Formula & Symmetry & Theory & Bulk modulus K [GPa] \\
\hline
rhombohedral CoPt$_3$O$_8$ & R-3m & r2SCAN+rVV10 & 91 \\
monoclinic Bi$_9$Sb & Cm & r2SCAN+rVV10 & 35 \\
NiInBi & F-43m & DFT-r2SCAN & 82 \\
monoclinic AgScTe$_2$ & P2/m & r2SCAN+rVV10 & 46 \\